DFT results

1. CuZnGaSe3 in Cm: DFT-r2SCAN Ga 4p PDOS per atom integrated over occupied states 1.7, Se 4p PDOS per atom integrated over occupied states 4.8, occupied Se 4p band centre relative to the VBM -3.86 eV